Calculated properties

With r²SCAN, we obtain for LiLa2OsO6 (space group P21/c) a SOC-corrected cohesive energy of 6.13 eV atom⁻¹.

Calculations on HfZrO4 (space group P-4m2, No. 115) with r²SCAN yield a SOC-corrected cohesive energy of 7.56 eV atom⁻¹.